Simulation summary

| Compound | Symmetry | System | Method | Remark | Energy of formation [eV/atom] | measured |
|---|---|---|---|---|---|---|
| β-CdTeO3 | Pnma | - | vdW-DF-cx | - | -1.17 | CdTeO3 (amorphous): formation enthalpy = -618 kJ/mol, or -1.28 eV/atom |
| Mg13GeO12 | R-3m | - | PBEsol | - | -2.54 | - |
| YCu2As2O4Te2 | C2/m | - | r2SCAN | - | -1.38 | - |
| KAgNpBr6 | P-31c | - | r2SCAN+U | - | -1.47 | - |
| Na2GaAlO4 | I-4 | - | WC | - | -2.33 | - |
| TlInCuCl2Br2 | Cmcm | - | OFR2 | doubtful: it includes the strain energy of another functional's geometry | -0.81 | - |
| Sr7LaTa6V2O24 | R3 | - | r2SCAN | - | -3.20 | - |
| Sr3Cr2O5 | Immm | - | r2SCAN | - | -2.62 | - |
| Bi2Ge3Se6 | R-3m | - | rev-vdW-DF2 | - | -0.30 | - |
| Rb2CrCl4F2 | Fmmm | - | r2SCAN+U+rVV10 | - | -2.08 | - |
| Cs3In2I5 | C2/m | - | HSE06 | - | -1.27 | - |
| Y2Zr4Pt5Rh | I4/mmm | - | r2SCAN | - | -1.08 | - |
| NdPt2SiGe | I4mm | 1 + 1 superlattice | MACE-MPA-0 (machine-learned potential) | - | -0.96 | - |
| FeCoSi4 | R-3m | - | r2SCAN | - | -0.24 | - |
| Ga3AlAsSb3 | Pmm2 | - | AM05 | - | -0.17 | - |
| TiW4Si3C8 | P3m1 | - | r2SCAN | - | 0.21 | - |
| Fr2SnAt2Cl2 | I4/mmm | - | r2SCAN+rVV10 | - | -1.47 | - |
| Y3.75Zr1.25Ge3 | P63/mcm | random solid solution | r2SCAN | - | -0.85 | - |
| La2Ni12Cu5 | R-3m | - | r2SCAN | - | -0.10 | - |
| In4GaScAs6 | Pmm2 | - | rSCAN | doubtful: it includes the strain energy of another functional's geometry | -0.49 | - |
| Ag2MgSiS3Se | Cm | - | LDA | - | -0.65 | - |
| Y2TaNbO8 | I-4 | 1/1 superlattice | r2SCAN | - | -3.55 | - |
| UHBrCl | R3m | - | r2SCAN+rVV10 | - | -1.54 | - |
| Na2InNpCl6 | R3 | - | r2SCAN+U | - | -1.97 | - |